DFT results

compound; space group; method; remark; result
RbSbS6; #14; r²SCAN+rVV10; -; cell volume (Z = 4) 877.8 Å³
HgPSeS2; #12; optB88-vdW; -; cell volume (Z = 4) 488.3 Å³
CuSiP2; I-42d; DFT (r2SCAN); -; cell volume (16 atoms) 283.7 Å³
WMn; R-3m; DFT-PBEsol; not the ground state; "cell volume (hexagonal axes) 81.67 Å³; number of atoms in the cell 6"
CaScP; #129; OFR2; -; "cell volume 129.5 Å³; number of formula units Z 2; volume per atom 21.58 Å³"
SrZrO2; #160; MACE-MPA-0 (machine-learned potential); -; cell volume (hexagonal axes, 12 atoms) 217.4 Å³
Co3Al2; P4/mmm; DFT (r2SCAN); -; cell volume (Z = 2) 113.3 Å³
ZnCdPb2P3As; #1; DFT-PBEsol; -; "cell volume 205.1 Å³; number of formula units Z 1"